Q: What does r2SCAN give for BaPd3Ga2 in P6/mmm?
A: The cell volume V (Z = 1) is 115.6 Å³.

Q: What does MACE-MPA-0+D3(BJ) (machine-learned potential) give for Zr₃Si₃N₈ in No. 6?
A: The unit cell volume (14 atoms) is 189.4 Å³.

Task: estimate the r2SCAN result for Fe₂Pt in No. 227.
Answer: unit cell volume (24 atoms) 311.4 Å³ and volume per atom 12.98 Å³

Task: estimate the r2SCAN result for CsTlTe₂ in No. 119.
Answer: volume of the conventional unit cell (8 atoms) 336.9 Å³

Q: What does r2SCAN give for YRh4Ga6 in P-6m2?
A: The conventional cell volume is 177.3 Å³ and the number of atoms in the cell is 11.

Q: What does r2SCAN give for Lu₂ScNiC₄ in No. 71?
A: The cell volume (Z = 2) is 191.5 Å³.

Task: estimate the r2SCAN result for HfTaRu₂ in No. 225.
Answer: unit cell volume (Z = 4) 259.5 Å³ and volume per atom 16.22 Å³

Q: What does PBE give for YIn₅N₆ in No. 12?
A: The cell volume (24 atoms) is 320.2 Å³ and the volume per atom is 13.34 Å³.

Q: What does r2SCAN give for Ag₂PdAl in No. 99?
A: The cell volume V is 1265 Å³ and the number of formula units Z is 20.

Q: What does HSE06 give for TlAuTe₂ in No. 63?
A: The volume of the conventional unit cell (Z = 4) is 631.2 Å³ and the volume per atom is 39.45 Å³.

Q: What does MACE-MPA-0 (machine-learned potential) give for Cr3C2 in R-3c?
A: The volume of the unit cell (hexagonal axes) is 273.5 Å³ and the number of atoms in the cell is 30.

Q: What does PBE+U give for Sr₂VIrO₆ in No. 12?
A: The unit cell volume is 243.0 Å³ and the number of formula units Z is 2.

Task: estimate the r2SCAN result for MgAg₅ in No. 189.
Answer: volume of the conventional unit cell 104.4 Å³, number of formula units Z 1 and volume per atom 17.40 Å³

Task: estimate the r2SCAN result for ErRhIn in No. 189.
Answer: volume of the unit cell (9 atoms) 185.6 Å³

Q: What does r2SCAN give for TaCo5Ga4 in P4/mmm?
A: The volume of the unit cell (10 atoms) is 122.8 Å³.

Task: estimate the r2SCAN result for NaAsF₆ in No. 225.
Answer: cell volume V 513.9 Å³ and number of atoms in the cell 32

Q: What does LDA give for HfCo₂ZnGe₂ in No. 164?
A: The conventional cell volume is 80.60 Å³ and the number of formula units Z is 1.

Q: What does MACE-MPA-0 (machine-learned potential) give for CaRuCoAs₂ in No. 119 (remark: doubtful: it relaxed to a cell whose proportions differ from the given one's by over 8%)?
A: The cell volume V is 176.8 Å³, the number of formula units Z is 2 and the volume per atom is 17.68 Å³.

Task: estimate the PET-OMat-S (machine-learned potential) result for CuPN₂ in No. 122.
Answer: volume of the unit cell 156.2 Å³ and number of formula units Z 4

Task: estimate the r2SCAN result for CsCdPO₄ in No. 173.
Answer: cell volume (Z = 2) 255.2 Å³

Q: What does PBEsol give for Ga8Te3Se in Amm2?
A: The volume of the conventional unit cell is 545.2 Å³ and the number of formula units Z is 2.

Q: What does r2SCAN+rVV10 give for Si₂(OH)₃F₅ in No. 1?
A: The volume of the unit cell is 104.5 Å³, the number of atoms in the cell is 13 and the volume per atom is 8.040 Å³.

Task: estimate the r2SCAN result for Tl₄MoO₅ in No. 82.
Answer: volume of the unit cell (20 atoms) 489.8 Å³ and volume per atom 24.49 Å³

Task: estimate the r2SCAN0 result for FeBr₂ in No. 164.
Answer: cell volume V 80.82 Å³ and number of formula units Z 1

Task: estimate the LC-ωPBE result for ScNbS₄ in No. 12.
Answer: volume of the conventional unit cell 584.1 Å³ and number of atoms in the cell 24

Task: estimate the PBEsol result for La2PtAu in Amm2.
Answer: cell volume V (8 atoms) 203.1 Å³ and volume per atom 25.39 Å³

Q: What does LDA+SOC give for ordered TiP₀.₅Sb₀.₅ in No. 194?
A: The volume of the conventional unit cell (8 atoms) is 136.2 Å³.

Task: estimate the PET-OMat-S (machine-learned potential) result for AgCuCl2 in R-3m.
Answer: volume of the unit cell (hexagonal axes) 229.5 Å³ and number of formula units Z 3

Task: estimate the PBEsol result for Ta3W2Mo3 in Pmmm.
Answer: unit cell volume 129.4 Å³ and number of atoms in the cell 8

Task: estimate the r2SCAN result for ScHf₆TiN₁₀ in No. 8.
Answer: volume of the unit cell (Z = 2) 415.1 Å³

Q: What does LDA give for SiS₂ in No. 9?
A: The unit cell volume is 526.8 Å³ and the number of formula units Z is 8.

Q: What does PET-OMAD-S (machine-learned potential) give for CsRhS₂ in No. 160?
A: The unit cell volume (hexagonal axes) is 258.9 Å³ and the number of atoms in the cell is 12.